{"compound": "WC-type VN", "method": "DFT-LDA", "density [g/cm³]": 6.61, "density of states at the Fermi level [per eV per atom]": 0.15, "measured": "VN (face-centred cubic, Fm-3m): density = 6.13 g/cm³"}
{"compound": "P2NH3S2", "space_group": "#1", "method": "PBE+D3", "density [g/cm³]": 1.87}
{"compound": "TiC", "space_group": "#194", "system": "spin-unpolarized", "method": "r²SCAN", "density [g/cm³]": 4.81, "cohesive energy (E_coh) [eV/atom]": 6.98, "density of states at the Fermi level [per eV per atom]": 0.21, "measured": "TiC (cubic, Fm-3m): density = 4.94 g/cm³ (single crystal, 298 K), cohesive energy = 7.1 eV per atom (atomization energy from thermochemical data at 298 K)"}
{"compound": "HfSi4C5", "space_group": "#156", "method": "GFN1-xTB (tight binding)", "polycrystalline shear modulus in the Voigt-Reuss-Hill approximation [GPa]": 45.05, "aggregate Young's modulus Y (VRH) [GPa]": 124.2, "C11 [GPa]": 330.9, "C12 [GPa]": 105.8, "C13 [GPa]": 79.68}
{"compound": "Cr3GaC", "space_group": "#221", "method": "r²SCAN", "magnetic moment per atom [μB per atom]": 1.48}
{"compound": "Cu4TiS4", "space_group": "#121", "method": "r²SCAN+rVV10", "density [g/cm³]": 4.68, "energy relative to competing phases [meV per atom]": -35, "cohesive energy (E_coh) [eV/atom]": 4.47}
{"compound": "Pb3Ir2Te3", "space_group": "R-3", "method": "r²SCAN+rVV10", "average volume per atom [Å^3/atom]": 27.4}
{"compound": "TaIrZn", "space_group": "Cmcm", "method": "linear response in PBEsol", "λ_e-ph": 0.72}
{"compound": "ZrTi2NbN4", "space_group": "#99", "method": "GGA-PBEsol", "length of lattice vector a [Å]": 3.081, "cell length c [Å]": 8.685, "density [g/cm³]": 6.767, "average nearest-neighbour interatomic distance [Å]": 2.103}
{"compound": "ZrP2O7", "space_group": "#148", "method": "vdW-DF3-opt2", "density [g/cm³]": 2.80, "energy relative to competing phases [meV per atom]": 7, "measured": "ZrP2O7 (cubic, Pa-3): density = 3.135 g/cm³"}
{"compound": "alpha-NaFeO2-type KBiS2", "method": "r²SCAN", "density [g/cm³]": 4.75, "energy relative to competing phases [meV per atom]": -68, "cohesive energy (E_coh) [eV/atom]": 3.19}
{"compound": "PbCu2O2", "space_group": "#15", "method": "r²SCAN+rVV10", "E_form [eV/atom]": -0.81}
{"compound": "Rb6O2Te", "space_group": "#162", "method": "r²SCAN+rVV10", "density [g/cm³]": 3.30, "cohesive energy (E_coh) [eV/atom]": 2.58}
{"compound": "Ca7N", "space_group": "P-3m1", "method": "r²SCAN+rVV10", "average volume per atom [Å^3/atom]": 34.5}
{"compound": "ScAlBr6", "space_group": "#149", "method": "r²SCAN+rVV10", "average volume per atom [Å^3/atom]": 28.7}
{"compound": "ordered BiBr0.5Cl0.5", "space_group": "#8", "system": "element: Bi", "method": "r²SCAN with spin-orbit coupling", "Bi EFG V_zz [10²¹ V/m²]": -152.73, "Bi quadrupolar asymmetry parameter η_Q": 0.00, "²⁰⁹Bi quadrupole coupling constant [MHz]": 1558.4, "highest nuclear quadrupole resonance frequency of ²⁰⁹Bi [MHz]": 259.7}
{"compound": "Ti2TaMo4", "space_group": "#166", "method": "GGA-PBEsol", "average volume per atom [Å^3/atom]": 15.6}
{"compound": "ScTi4TaGa8", "space_group": "C2/m", "method": "PET-MAD-S 1.6 (machine-learned potential)", "lowest q = 0 optical phonon frequency ν_opt (minus sign if imaginary) [1/cm]": 44.01}
{"compound": "SrPb2Bi2", "space_group": "#164", "method": "r²SCAN", "magnetic moment per atom [μB per atom]": 0.00}
{"compound": "CsRbPt", "space_group": "#216", "method": "r²SCAN", "computed min. direct gap [eV]": 1.87}
{"compound": "Li4Mo3O11", "space_group": "#5", "method": "r²SCAN", "elastic shear modulus [GPa]": 12.5, "tensile modulus [GPa]": 33}
{"compound": "zeta′-Au5Sn", "system": "uniaxial [0001] strain of +2.4%, laterally clamped", "method": "GGA-PBEsol", "c-axis resistivity scaling figure of merit (ρ_0λ) [10⁻¹⁶ Ω m²]": 20.49, "uniaxial tensile stress (negative in compression) [GPa]": 4.335}
{"compound": "B3 ZnO", "system": "(001)-plane biaxial strain: -1%", "method": "GGA-PBEsol", "incompressibility [GPa]": 150, "measured": "unstrained ZnO (wurtzite, P63mc): bulk modulus = 139.4 GPa"}
{"compound": "BaCaOsH6", "space_group": "#216", "method": "r²SCAN", "density [g/cm³]": 5.44, "energy relative to competing phases [meV per atom]": 53, "cohesive energy (E_coh) [eV/atom]": 3.54}